Crystal; Space group; System; Method; Remark; Result; measured
Sr3InRhO6; R-3c; -; r2SCAN meta-GGA; -; "electron Fröhlich coupling constant 1.60; binding energy of the electron polaron 84 meV; effective mass of the electron polaron 0.60 m₀; Frohlich coupling strength for holes 4.20; polaronic binding energy of a hole 228 meV"; -
ordered KGa0.5Al0.5Se2; I-4; -; r2SCAN+rVV10; -; E_f -1.19 eV atom⁻¹; -
YAB (YAl3(BO3)4); R32; -; r2SCAN meta-GGA; -; "refractive index for light polarized perpendicular to the c axis 1.780; n (E ∥ c) 1.706"; refractive index = 1.7553 (at 1064 nm, in the basal plane), refractive index = 1.6869 (at 1064 nm, along c)
TaAlCo3Cu; R3m; -; PET-OMat-S (machine-learned potential); -; V/N 12.5 A^3/atom; -
ordered AgTa0.5Nb0.5O3; P21212; -; r2SCAN meta-GGA; -; "principal component of the electric field gradient at the tantalum site 5.04 ×10²¹ V/m²; asymmetry parameter of the electric field gradient at Ta 0.69; Ta quadrupolar coupling constant CQ (absolute value) 386 MHz; highest nuclear quadrupole resonance frequency of tantalum 78.6 MHz; principal component of the electric field gradient at the niobium site 1.86 ×10²¹ V/m²; asymmetry parameter of the electric field gradient at Nb 0.87"; -
bct In(110) grown on cubic CaTe(100); -; -; r2SCAN+rVV10; this method failed a lab check: work of separation; ideal work of separation 0.447 J/m2; -
Rb2MgNp2S6; C2/m; -; r2SCAN+rVV10; -; "electron effective mass for density of states calculations 9.2 m₀; conduction band effective density of states Nc at 300 K 7e+20 per cm³; gap to the next-higher conduction band in the same spin channel 0.04 eV; effective mass (holes) 24 m₀; hole density-of-states effective mass 16 m₀; effective DOS Nv (T = 300 K) 1.6e+21 per cm³"; -
c-Si; -; substitutional bismuth dopant next to a substitutional antimony dopant; HSE06 hybrid DFT; shallow levels aren't counted; "highest charge state in which the defect is stable 2 e; lowest stable charge state 0 e"; -